Sc2YN3 (I4/mmm, no. 139) | PET-OMat-S (machine-learned potential) | unit cell volume (12 atoms): 152.3 Å³
GeHfO3 (R3m) | r2SCAN | unit cell volume (hexagonal axes): 208.7 Å³ | number of atoms in the cell: 15
Ga4AlP2Bi2Sb (Cm) | PBEsol | unit cell volume (20 atoms): 517.9 Å³ | volume per atom: 25.90 Å³
SrCaAg2F8 (I422, no. 97) | SevenNet-l3i5 (machine-learned potential) | unit cell volume: 365.2 Å³ | number of formula units Z: 2
ilmenite-type ZnGeO3 (R-3, no. 148) | rigid-ion Morse (force field) | unit cell volume (hexagonal axes): 291.8 Å³ | number of atoms in the cell: 30
Sc2Co (I4/mcm, no. 140) | r2SCAN | unit cell volume: 224.9 Å³ | number of formula units Z: 4 | volume per atom: 18.74 Å³
CoAlCr2O6 (R3) | r2SCAN+U | unit cell volume (hexagonal axes): 274.5 Å³ | number of formula units Z: 3
CuCd4Se5 (I-4, no. 82) | r2SCAN | unit cell volume: 537.8 Å³ | number of atoms in the cell: 20